| Crystal | Symmetry | Theory | Result |
|---|---|---|---|
| tetragonal Na₃PdH₅ | P4/mbm, #127 | r2SCAN+rVV10 | unit cell volume 214.6 Å³; number of atoms in the cell 18; volume per atom 11.92 Å³ |
| cubic La₃Se₄ | I4̄3d, #220 | r²SCAN | unit cell volume (Z = 4) 754.6 Å³; volume per atom 26.95 Å³ |